When Na2ZrSeS2 [C2/m, #12] is calculated with r2SCAN, the volume is 22 Å³ per atom.
When Sb2Te3 (antimony telluride) [R-3m, #166] (+0.75% biaxial strain in the (10-10) plane) is calculated with rev-vdW-DF2, the volume is 32 Å³ per atom.
When KIr2F11 [I4/mcm, #140] is calculated with r2SCAN, the volume is 17 Å³ per atom.
When Mg3Rh2 [I4/mmm] is calculated with r2SCAN, the volume is 16 Å³ per atom.
We ran r2SCAN on PbHgSe2 [Pnma, #62] and found that its volume is 29 Å³ per atom.
When In2HfSiO7 [Cm, #8] (-0.8% uniaxial strain along [001]) is calculated with PBEsol, the volume is 13 Å³ per atom.
When Cs2Mg2BiSb [P4mm, #99] is calculated with r2SCAN+rVV10, the volume is 37 Å³ per atom.
When NaFePt2 [Pnma, #62] is calculated with r2SCAN, the volume is 17 Å³ per atom.
When ordered Mg0.5Zn0.5Se0.75Te0.25 [Pm, #6] is calculated with PET-OMAD-S (machine-learned potential), the volume is 26 Å³ per atom.
We ran r2SCAN+U on TaWO5 [C2/c, #15] and found that its volume is 12 Å³ per atom.
When RhCuAl4 [C2/m, #12] is calculated with r2SCAN, the volume is 14 Å³ per atom.
When CdHg2Zn2S5 [R3m] (at 8 GPa) is calculated with PET-OMAD-S (machine-learned potential), the volume is 20 Å³ per atom.